Calculated properties

According to r2SCAN with HSE06 band edges, Fe on the Al site (Fe_Al) in corundum (aluminum oxide) has a transition level above valence band (-1/-2) of 7.48 eV and a transition level below conduction band (-1/-2) of 0.61 eV.

At the DD-RSH-CAM level, Mg on the In site (Mg_In) in GaInO3 (R-3, no. 148) (remark: further charges may be stable) shows a transition level above valence band (0/-1) of 1.91 eV and a transition level below conduction band (0/-1) of 2.58 eV.

According to r2SCAN+rVV10 with HSE06 band edges, O on the Br site (O_Br) in YCaLiBr6 (P-31c, no. 163) has a transition level above valence band (0/-1) of 1.33 eV and a transition level below conduction band (0/-1) of 3.89 eV.

At the HSE06 level, the Ag self-interstitial (Ag_i) in Ag4P2S7 (C2/c, no. 15) shows a transition level above valence band (+1/-1) of 1.81 eV and a transition level below conduction band (+1/-1) of 1.09 eV.

According to DD-RSH-CAM, Bi on Te's site in BiScTe3 (R3m) (site 3a at 0 0 0.39) has a transition level above valence band (0/-1) of 0.00 eV and a transition level below conduction band (0/-1) of 1.24 eV.

According to HSE06, C on O's site next to Ca on Ga's site in beta-Ga2O3 (C2/m) (remark: the host may rearrange around C_O–Ca_Ga(+3); C_O–Ca_Ga(+3) may not be converged; the host may rearrange around C_O–Ca_Ga(+1)) has a transition level above valence band (+3/+1) of 2.48 eV and a transition level below conduction band (+3/+1) of 1.71 eV.

At the r2SCAN level, the Mg–Al complex (Mg_Si–Al_Si) in α-quartz silicon dioxide (P3_221, no. 154) (remark: the host may rearrange around Al_Si–Mg_Si(+1); the host may rearrange around Al_Si–Mg_Si(0)) shows a transition level above valence band (+1/0) of 0.32 eV.

According to r2SCAN with HSE06 band edges, a vacancy on the O sublattice (V_O) in baddeleyite-type titania (P2_1/c, no. 14) (site 4e at 0.44 0.18 0.65) (remark: further charges may be stable) has a transition level above valence band (+2/+1) of 2.88 eV and a transition level below conduction band (+2/+1) of 0.96 eV.

According to HSE06, the O self-interstitial (O_i) in Sr7HfB6O18 (R-3, no. 148) (remark: further charges may be stable) has a transition level above valence band (0/-1) of 2.36 eV, a transition level below conduction band (0/-1) of 3.76 eV, a transition level above valence band (-1/-2) of 2.47 eV and a transition level below conduction band (-1/-2) of 3.66 eV.